Simulation summary

Hf₃Si₃N₈ in Pm, #6
functional: PET-OMat-S (machine-learned potential)
cell volume (14 atoms): 190.3 Å³

ZrNb₂CN₂ in I4/mmm, #139
functional: MACE-MPA-0 (machine-learned potential)
cell volume (Z = 2): 139.8 Å³

SrSn₈ in I4/mmm, #139
functional: r²SCAN
cell volume: 516.4 Å³
number of formula units Z: 2

Sc₃Se in Cmcm, #63
functional: r2SCAN+D3(BJ)-ATM+SOC
cell volume (16 atoms): 335.2 Å³
volume per atom: 20.95 Å³

Ag₂Ga₇ in P3̄1m, #162
functional: r²SCAN
cell volume (Z = 1): 156.9 Å³
volume per atom: 17.43 Å³

Cu4ZnGe in P-1
functional: PET-OMat-S (machine-learned potential)
cell volume (6 atoms): 77.82 Å³

Ta2CAs in R3m
functional: HSE
cell volume (hexagonal axes): 167.9 Å³
number of formula units Z: 3

CsNbN₂ in Fd3̄m, #227
functional: r2SCAN+rVV10
cell volume: 697.6 Å³
number of atoms in the cell: 32
volume per atom: 21.80 Å³

SrPd7Bi2P2 in C2/m
functional: r²SCAN
cell volume (Z = 2): 472.3 Å³

TaW₂Pb in Ama2, #40
functional: r²SCAN
cell volume: 284.7 Å³
number of formula units Z: 4
volume per atom: 17.80 Å³

LaNi₄Ag in F4̄3m, #216
functional: GGA-PBEsol
cell volume (Z = 4): 344.7 Å³

Ge₄H₄Se in Pm, #6
functional: optB86b-vdW
cell volume (9 atoms): 176.2 Å³

Cs₄IrO₄ in C2/m, #12
functional: r2SCAN+rVV10
cell volume (18 atoms): 430.0 Å³

Ba₂Ir₃InSn₄ in P4̄m2, #115
functional: r²SCAN
cell volume: 246.2 Å³
number of formula units Z: 1
volume per atom: 24.62 Å³

LaScAl2O6 in I-42m
functional: PET-OMat-S (machine-learned potential)
cell volume (20 atoms): 208.4 Å³

Cs4Pb3F10 in I4/mmm
functional: r²SCAN
cell volume: 798.7 Å³
number of formula units Z: 2